DFT results

Task: estimate the r²SCAN result for intermetallic NiPt₂ in I4/mmm, No. 139.
Answer: energy above hull 0.0 meV/atom, cohesive energy 5.46 eV/atom, states at Fermi level 0.75 per eV per atom, unenhanced Sommerfeld coefficient 5.31 mJ/(mol K²), density 17.91 g/cm³ and formation energy with spin-orbit coupling -0.111 eV/atom

Task: estimate the r2SCAN+rVV10 result for TiW₂Te₂Se₄ in P3m1, No. 156.
Answer: energy above hull 127 meV/atom, cohesive energy 4.73 eV/atom, states at Fermi level 0.24 per eV per atom, unenhanced Sommerfeld coefficient 5.13 mJ/(mol K²), density 7.84 g/cm³ and formation energy with spin-orbit coupling -0.542 eV/atom

Task: estimate the r²SCAN result for intermetallic Ca₈Rh₂Pt in Cm, No. 8.
Answer: energy above hull 74 meV/atom, cohesive energy 3.40 eV/atom, states at Fermi level 0.62 per eV per atom, unenhanced Sommerfeld coefficient 16.2 mJ/(mol K²), density 3.71 g/cm³ and formation energy with spin-orbit coupling -0.365 eV/atom

Task: estimate the r²SCAN result for ScTi₃Sn₂N₂ (scandium titanium tin nitride) in P3m1, No. 156.
Answer: energy above hull 36 meV/atom, cohesive energy 5.49 eV/atom, states at Fermi level 0.58 per eV per atom, unenhanced Sommerfeld coefficient 10.88 mJ/(mol K²), density 6.28 g/cm³ and formation energy with spin-orbit coupling -1.214 eV/atom

Q: What does r²SCAN give for ordered RbW₀.₅Mo₀.₅N₂ in I-4, No. 82?
A: The energy above hull is 65 meV/atom, the cohesive energy is 4.84 eV/atom, the states at Fermi level is 0.38 per eV per atom, the unenhanced Sommerfeld coefficient is 3.60 mJ/(mol K²), the density is 5.42 g/cm³ and the formation energy with spin-orbit coupling is -0.551 eV/atom.

Task: estimate the r²SCAN result for HfOsP in P-62m.
Answer: energy above hull 15 meV/atom, cohesive energy 6.91 eV/atom, states at Fermi level 0.62 per eV per atom, unenhanced Sommerfeld coefficient 4.35 mJ/(mol K²), density 14.72 g/cm³ and formation energy with spin-orbit coupling -0.942 eV/atom

Task: estimate the r²SCAN result for intermetallic FeCo₇ in P4/mmm, No. 123.
Answer: energy above hull 1 meV/atom, cohesive energy 4.77 eV/atom, states at Fermi level 0.85 per eV per atom, unenhanced Sommerfeld coefficient 16.00 mJ/(mol K²) and density 8.78 g/cm³

Task: estimate the r²SCAN result for intermetallic La₃Pt₄Zn₂ in C2/m, No. 12.
Answer: energy above hull 20 meV/atom, cohesive energy 5.22 eV/atom, states at Fermi level 0.57 per eV per atom, unenhanced Sommerfeld coefficient 12.06 mJ/(mol K²), density 11.11 g/cm³ and formation energy with spin-orbit coupling -1.020 eV/atom